HSE06+SOC run on CaGe2 in P63mc finished: intrinsic electrical conductivity divided by the relaxation time at room temperature = 52 ×10¹⁸ per Ω m s, intrinsic electrical conductivity divided by the relaxation time at 600 K = 53 ×10¹⁸ per Ω m s, intrinsic electrical conductivity divided by the relaxation time at 900 K = 56 ×10¹⁸ per Ω m s
r2SCAN meta-GGA run on Y4AuC2Sb in P-6m2 finished: orbital-resolved DOS at EF for Y 4d (eV⁻¹ per Y atom) = 0.63, orbital-resolved DOS at EF for Au 5d (eV⁻¹ per Au atom) = 0.036, orbital-resolved DOS at EF for C 2p (eV⁻¹ per C atom) = 0.072, orbital-resolved DOS at EF for Sb 5s (eV⁻¹ per Sb atom) = 0.009, orbital-resolved DOS at EF for Sb 5p (eV⁻¹ per Sb atom) = 0.43
r2SCAN meta-GGA run on LaCuMg2S4 in Cmcm finished: electron DOS mass mde = 0.52 m0, effective density of states at the conduction band edge at room temperature = 9.4e+18 cm^-3, CB1–CB2 separation = 0.33 eV, effective hole mass = 1.1 m0, hole DOS effective mass = 1.1 m0, effective density of states at the valence band edge at room temperature = 2.7e+19 cm^-3
B1WC run on BaAsP2 in P-1 finished: theoretical band-gap energy = 1.22 eV
r2SCAN meta-GGA run on TiCrSi4 in P2 finished: Fermi-level density of states = 0.33 per eV per atom
HSE06 hybrid DFT run on Rb2KMnF6 in I4/m finished: theoretical smallest direct gap = 3.72 eV
r²SCAN+SOC run on langasite-type La3Ga5SnO14, CB electrons finished: max. power factor/τ (T = 300 K) = 2.6 ×10¹⁰ W/(m K² s), max. power factor/τ (T = 600 K) = 7.2 ×10¹⁰ W/(m K² s), max. power factor/τ (T = 900 K) = 12 ×10¹⁰ W/(m K² s)
r²SCAN+rVV10 run on fcc Cu(100) grown on tetragonal Cu2ZnGeS4(001) (remark: this method failed a lab check: work of separation) finished: ideal work of separation (W_sep) = 1.20 J/m2
HSEsol run on Sc2Ni9Ga in P4/mmm, +1.2% biaxial strain in the (001) plane finished: theoretical band-gap energy = 0.00 eV
r2SCAN meta-GGA run on FeNiB2 in Amm2 finished: log-log slope of magnetic moment versus volume = 1.76, bulk modulus (K) = 260 GPa
r2SCAN meta-GGA run on ScTa4C5 in R-3m finished: orbital-resolved DOS at EF for Sc 3d (eV⁻¹ per Sc atom) = 0.17, orbital-resolved DOS at EF for Ta 5d (eV⁻¹ per Ta atom) = 0.40, orbital-resolved DOS at EF for C 2p (eV⁻¹ per C atom) = 0.15
HSE06 hybrid DFT run on double perovskite Sr2TmRuO6 finished: high-frequency dielectric constant = 4.82, real part of the refractive index = 2.19, birefringence δ = 0.017, reflectance in the transparent region below the gap = 0.140, αe = 17.9 Å³ per formula unit
r²SCAN+rVV10 run on KMnBi in P4/nmm finished: single-crystal elastic constant C11 = 58.6 GPa, single-crystal elastic constant C12 = 6.1 GPa, single-crystal elastic constant C13 = 15.7 GPa, single-crystal elastic constant C33 = 37.7 GPa, single-crystal elastic constant C44 = 10.7 GPa, single-crystal elastic constant C66 = 21.1 GPa
r2SCAN meta-GGA run on LaMg2Ag2In2 in R-3m finished: orbital-resolved DOS at EF for La 5d (eV⁻¹ per La atom) = 1.01, orbital-resolved DOS at EF for La 4f (eV⁻¹ per La atom) = 0.11, orbital-resolved DOS at EF for Ag 4d (eV⁻¹ per Ag atom) = 0.056, orbital-resolved DOS at EF for In 5s (eV⁻¹ per In atom) = 0.023, orbital-resolved DOS at EF for In 5p (eV⁻¹ per In atom) = 0.77
MACE-MPA-0 (machine-learned potential) run on La6C2InSb in Fm-3m finished: bulk modulus K = 56 GPa
r2SCAN meta-GGA run on Hf2W7 in P-3m1, -3% biaxial strain in the (0001) plane finished: a-axis length = 4.426 Å, c-axis length = 8.679 Å, crystallographic density Dx = 18.54 g/cm³, average nearest-neighbour interatomic distance = 2.714 Å, shortest Hf–neighbor distance in the first coordination shell = 2.730 Å, distance from hafnium to the furthest atom in its first coordination sphere = 3.198 Å
r2SCAN meta-GGA run on Pd8GaSn2 in Immm finished: E_form = -0.47 eV per atom
r2SCAN meta-GGA run on Ca3Ni2Sn4 in C2/m finished: orbital-resolved DOS at EF for Ca 3d (eV⁻¹ per Ca atom) = 0.33, orbital-resolved DOS at EF for Ni 3d (eV⁻¹ per Ni atom) = 0.63, orbital-resolved DOS at EF for Sn 5s (eV⁻¹ per Sn atom) = 0.043, orbital-resolved DOS at EF for Sn 5p (eV⁻¹ per Sn atom) = 0.42
r²SCAN shifted to the HSE06 gap run on Cu2MgO4 in I4_1/a finished: theoretical energy difference ΔE (absorption onset minus band gap) = 0.19 eV, direct optical absorption onset E_onset at 10 μm⁻¹ = 2.69 eV, direct absorption coefficient at 589 nm = 0.00 per μm, ideal solar conversion efficiency of a 0.5 micron thick PV cell without phonon-assisted absorption = 15.7 %
HSE06 hybrid DFT run on La2Pd4GaAl3 in P-4m2, -3.6% strain along [001], no Poisson relaxation finished: theoretical band-gap energy = 0.00 eV
r2SCAN meta-GGA run on ScHfAl2 in Cmmm finished: interband ε2 at 0.5 eV = 55, interband ε2 at 0.75 eV = 36, interband ε2 at 1 eV = 29, interband ε2 at 1.25 eV = 24, interband ε2 at 1.5 eV = 21, interband ε2 at 2 eV = 18
r2SCAN meta-GGA run on ScFeIr2 in Fm-3m finished: crystallographic density Dx = 13.40 g/cm³, energy relative to competing phases = 97 meV/atom, cohesive energy = 6.30 eV per atom, electronic density of states at the Fermi level N(EF) = 0.23 per eV per atom
r²SCAN with HSE06 band edges run on BaAg2O2 in I4_1/amd, oxygen vacancy defect (Vac_{O}), chemical potentials set by the host's decomposition products finished: ΔEf(q = +2) with the Fermi energy at the VBM = 0.57 eV, ΔEf(q = +1) with the Fermi energy at the VBM = 1.15 eV, ΔEf(q = 0) with the Fermi energy at the VBM = 2.31 eV, ΔEf(q = -1) with the Fermi energy at the VBM = 5.40 eV, ΔEf(q = -2) with the Fermi energy at the VBM = 8.24 eV, ΔEf(q = -3) with the Fermi energy at the VBM = 11.34 eV
r2SCAN meta-GGA run on CuNi3S8 in R-3 finished: single-crystal elastic constant C11 = 175 GPa, single-crystal elastic constant C12 = 51.3 GPa, single-crystal elastic constant C13 = 49.5 GPa, single-crystal elastic constant C33 = 179 GPa, single-crystal elastic constant C44 = 61.8 GPa, single-crystal elastic constant C14 = -0.5 GPa